DFT results

CsPt2B2 (space group C2/m) by DFT-r2SCAN → energy above the convex hull 0.0 meV/atom, crystal binding energy relative to isolated atoms 5.31 eV atom⁻¹, total density of states (TDOS) at EF 0.19 per eV per atom, unrenormalized Sommerfeld coefficient γ0 2.25 mJ/(mol K²), ρ 8.07 g cm⁻³, formation energy per atom including spin-orbit coupling -0.415 eV atom⁻¹
Ti2Al (space group Immm) by PBEsol+DMFT → linear specific heat coefficient γ 5.256 mJ/(mol K²)
TiVCo2Bi2 (space group P-4m2, #115) by PBEsol+DMFT → linear specific heat coefficient γ 62.76 mJ/(mol K²)
Sr3US6 (space group R-3c, #167) by r2SCAN+rVV10 → vibrational entropy S_vib at T = 50 K 41 J/(mol K), vibrational entropy S_vib at T = 100 K 122 J/(mol K), vibrational entropy S_vib at T = 200 K 254 J/(mol K), vibrational entropy S_vib at T = 298 K 344 J/(mol K), vibrational entropy S_vib at T = 600 K 512 J/(mol K), vibrational entropy S_vib at T = 1000 K 638 J/(mol K)
KAm2Cl6 (space group P-31m, #162) by r2SCAN+rVV10 → energy above the convex hull 55 meV/atom, crystal binding energy relative to isolated atoms 4.01 eV atom⁻¹, total density of states (TDOS) at EF 0.67 per eV per atom, unrenormalized Sommerfeld coefficient γ0 14.31 mJ/(mol K²), ρ 4.22 g cm⁻³, formation energy per atom including spin-orbit coupling -2.443 eV atom⁻¹
LaRh2SbAs (space group P4/nmm, #129) by DFT-r2SCAN → energy above the convex hull 0.0 meV/atom, crystal binding energy relative to isolated atoms 5.08 eV atom⁻¹, total density of states (TDOS) at EF 0.52 per eV per atom, unrenormalized Sommerfeld coefficient γ0 6.20 mJ/(mol K²), ρ 8.87 g cm⁻³, formation energy per atom including spin-orbit coupling -1.035 eV atom⁻¹
Ho5Ru19P12 (space group P-62m) by DFT-r2SCAN → energy above the convex hull 0.0 meV/atom, total density of states (TDOS) at EF 0.41 per eV per atom, unrenormalized Sommerfeld coefficient γ0 35.3 mJ/(mol K²), ρ 9.79 g cm⁻³
HfTi2AlN (space group P4/mmm, #123) by DFT-r2SCAN → energy above the convex hull 77 meV/atom, crystal binding energy relative to isolated atoms 5.82 eV atom⁻¹, total density of states (TDOS) at EF 0.53 per eV per atom, unrenormalized Sommerfeld coefficient γ0 6.30 mJ/(mol K²), ρ 7.01 g cm⁻³, formation energy per atom including spin-orbit coupling -0.998 eV atom⁻¹
Hf2Mn3Fe (space group R-3m, #166) by PBEsol+DMFT → linear specific heat coefficient γ 46.602 mJ/(mol K²)
Nb2SiC (space group P6_3/mmc, #194) by PBEsol+DMFT → linear specific heat coefficient γ 3.228 mJ/(mol K²)
CuMnAsO6 (space group P-31c, #163) by r2SCAN+U → energy above the convex hull 112 meV/atom, total density of states (TDOS) at EF 0.24 per eV per atom, unrenormalized Sommerfeld coefficient γ0 5.22 mJ/(mol K²), ρ 5.63 g cm⁻³
Ca11(CN2)2N6 (space group P4_2/mnm, #136) by DFT-r2SCAN → vibrational entropy S_vib at T = 50 K 28 J/(mol K), vibrational entropy S_vib at T = 100 K 122 J/(mol K), vibrational entropy S_vib at T = 200 K 331 J/(mol K), vibrational entropy S_vib at T = 298 K 501 J/(mol K), vibrational entropy S_vib at T = 600 K 849 J/(mol K), vibrational entropy S_vib at T = 1000 K 1125 J/(mol K)
Sr4FeRuO8 (space group Cmmm, #65) by r2SCAN+U → heat capacity Cv at 50 K 56 J/(mol K), heat capacity Cv at 100 K 144 J/(mol K), heat capacity Cv at 200 K 245 J/(mol K), heat capacity Cv at 298 K 290 J/(mol K), heat capacity Cv at 600 K 332 J/(mol K), heat capacity Cv at 1000 K 343 J/(mol K)
Ta3Mn2Ag (space group P4/mmm, #123) by PBEsol+DMFT → linear specific heat coefficient γ 11.496 mJ/(mol K²)
BaHg2O2Cl2 (space group P4/mbm, #127) by DFT-r2SCAN → heat capacity Cv at 50 K 72.1 J/(mol K), heat capacity Cv at 100 K 112.7 J/(mol K), heat capacity Cv at 200 K 144.2 J/(mol K), heat capacity Cv at 298 K 158.2 J/(mol K), heat capacity Cv at 600 K 170.1 J/(mol K), heat capacity Cv at 1000 K 172.9 J/(mol K)
PtNiCu3 (space group Imm2) by PBEsol+DMFT → linear specific heat coefficient γ 10.535 mJ/(mol K²)
LaRhPdAs2 (space group P4/nmm, #129) by DFT-r2SCAN → energy above the convex hull 0.0 meV/atom, crystal binding energy relative to isolated atoms 4.92 eV atom⁻¹, total density of states (TDOS) at EF 0.39 per eV per atom, unrenormalized Sommerfeld coefficient γ0 4.65 mJ/(mol K²), ρ 8.65 g cm⁻³
Ti2MoGa (space group Fm-3m, #225) by DFT-r2SCAN → lowest optical phonon frequency at Γ (imaginary shown as negative) 166.4 cm^-1, linear CTE α_avg (300 K) 7.584 ppm/°C, mean Gruneisen parameter ⟨γ⟩ (300 K) 1.483, Cp at room temperature 94.32 J/(mol K), S at 298.15 K 114.32 J/(mol K)
a-Ni61Ta6Si33 by DFT-r2SCAN (remark: a learned potential made the glass; some cells are partly ordered) → S_vib at room temperature 3.28 k_B per atom, energy of zero-point motion 42.8 meV/atom
Hf2CrAuC (space group P4/mmm, #123), at 4 GPa by PBEsol+DMFT → linear specific heat coefficient γ 13.295 mJ/(mol K²)
MgPdAuGa (space group F-43m, #216) by DFT-r2SCAN → energy above the convex hull 92 meV/atom, crystal binding energy relative to isolated atoms 3.56 eV atom⁻¹, total density of states (TDOS) at EF 0.29 per eV per atom, unrenormalized Sommerfeld coefficient γ0 2.72 mJ/(mol K²), ρ 10.44 g cm⁻³, formation energy per atom including spin-orbit coupling -0.546 eV atom⁻¹
BiAl53N54 (space group R3) by r2SCAN, harmonic → edge wavenumber ratio ν_high/ν_low for the first gap in the r2SCAN lattice vibration spectrum (1 in the absence of a gap) 1.02, zero-point energy (ZPE) calculated with r2SCAN 97.2 meV/atom, r2SCAN vibrational entropy at 298 K 1123 J/(mol K)
Sn (space group I4/m, #87) by DFT-r2SCAN → energy above the convex hull 183 meV/atom, crystal binding energy relative to isolated atoms 3.08 eV atom⁻¹, total density of states (TDOS) at EF 0.47 per eV per atom, unrenormalized Sommerfeld coefficient γ0 1.11 mJ/(mol K²), ρ 7.04 g cm⁻³, formation energy per atom including spin-orbit coupling 0.186 eV atom⁻¹ [experiment: Sn (I41/amd): cohesive energy 301.2 kJ/mol (enthalpy of atomisation); Sn (gray, Fd-3m): formation enthalpy -2.1 kJ/mol (298 K, relative to white Sn); Sn (phase not stated): Sommerfeld coefficient 1.78 mJ/(mol K²) (extrapolated to 0 K), density 7.3 g/cm³ (293 K, higher of two allotrope values)]
CaAgCuCl4 (space group Pnma, #62) by PET-MAD, harmonic, at constant volume, on a structure that the potential relaxed and DFT didn't → lattice specific heat Cv at 298 K (harmonic phonons, ML potential) 166.6 J/(mol K)